Computed values

* cubic perovskite caesium lead chloride: an optimally tuned hybrid with spin-orbit coupling calculated band gap 2.34 eV